At the PBEsol level, Ru2SrS4O2 in C2, No. 5 ((001)-plane biaxial strain: +2%) shows a lowest ω_opt(Γ) (< 0 if imaginary) of 49.68 cm⁻¹.
According to r2SCANh, ordered Mg0.5Hg0.5O in Pmmn, No. 59 (remark: doubtful) has a theoretical lowest direct bandgap of 0.760 eV.
According to HSE06, the (1 0 0) surface of double perovskite strontium magnesium molybdenum oxide in I4/m, No. 87 (outermost layer O, subsurface O, from the bulk band edges) has a surface EA of 3.60 eV.
According to r2SCAN, Mn3Ni2O8 in C2/m, No. 12 has a Weiss constant θ of -231 K and a bandwidth of the spin-wave dispersion of 124 meV.
According to PBEsol, Sc substituting for Pt in A15 Nb3Pt in Pm-3n (1 in 8) has an average DOS within approximately ±0.4 eV of the Fermi level of 1.025 states/eV per atom.
At the r2SCAN level, PaO2F in P3m1, No. 156 shows an effective mass of electrons in the (001) plane of 18 mₑ and a c-axis electron effective mass of 30 mₑ.
At the r2SCAN+U+rVV10 level, ZrFeF7 in P21, No. 4 shows a cell volume per atom of 12.4 Å³/atom.
At the HSE06 level, Fe3KF9 in Amm2, No. 38 shows a theoretical min. direct gap of 1.17 eV.
At the PBEsol+DMFT level, Fe2Ba2OSe2F2 in I4/mmm, No. 139 shows a largest persistent d-electron local moment in the paramagnet of 3.820 μ_B and a max. d-shell μ_inst of 3.845 μ_B.
According to r2SCAN, Al4Cu2NiLa in R-3m, No. 166 has an imaginary part of the interband dielectric function at 3 eV of 13 and an imaginary part of the interband dielectric function at 5 eV of 7.4.
At the r2SCAN level, AlRuVTi in F-43m, No. 216 shows a real permittivity ε′ at 633 nm of 15 and an ε″(633 nm) of 20.
At the r2SCAN level, Ag4Sr3Si4 in Immm, No. 71 shows a cell volume per atom of 22.8 Å³/atom.